Computed values

compound & symmetry & system & theory & result \\
\hline
trigonal BaTiAsPO$_8$ & #143 & - & SevenNet-l3i5 (machine-learned potential) & shear modulus (Hill average) 27.11 GPa; Young's modulus (Hill average) 66.73 GPa; highest zone-centre vibration of the computed cell 1070 cm⁻¹; energy of mixing from BaTiAs2O8 and BaTiP2O8 in the P-3 structure 4.255 meV/atom; Poisson's ratio (Hill average) 0.231; longitudinal speed of sound in a polycrystal 4.423 km/s \\
hexagonal Fe$_3$GaGe$_2$ & #191 & neutral Ge vacancy, 36-atom simulation cell & DFT-PBEsol & density of states within about 0.4 eV of the Fermi level 0.602 states/eV per atom; spin polarisation near the Fermi level -46.39 %; net spin moment of the cell 28.38 μB; largest spin moment on one atom 1.752 μB \\
Ti2CSe & P63/mmc & - & DFT-r2SCAN & field gradient Vzz (Ti) 1.12 ×10²¹ V/m²; field gradient's asymmetry (Ti) 0.00; quadrupole coupling size (Ti) 6.70 MHz; highest NQR line (Ti) 1.44 MHz; field gradient Vzz (C) 0.29 ×10²¹ V/m²; field gradient's asymmetry (C) 0.00 \\
hexagonal Cs$_5$PdAs$_2$ & #194 & - & r2SCAN+rVV10 & nearest neighbours (Pd–As) 2.44 Å; nearest neighbours (Cs–Pd) 3.53 Å; nearest neighbours (Cs–As) 3.57 Å \\
rhombohedral Ag$_2$HgI$_2$ & #166 & - & optB86b-vdW & density 6.02 g/cm³; energy above competing phases 94 meV/atom \\
tetragonal ZrNb$_2$Pt & #131 & - & DFT-r2SCAN & formation energy -0.5 eV/atom \\
monoclinic TlThF$_5$ & #14 & - & G0W0@r2SCAN, before the exciton & calculated band gap by G0W0, before the exciton 7.73 eV \\
Ba2AlGeP & P21/m & - & r2SCAN+rVV10 & rms displacement at 298 K (Ge, a) 0.124 Å; rms displacement at 298 K (Ge, b) 0.097 Å; rms displacement at 298 K (Ge, c) 0.139 Å; rms displacement at 298 K (P, a) 0.109 Å; rms displacement at 298 K (P, b) 0.112 Å; rms displacement at 298 K (P, c) 0.117 Å \\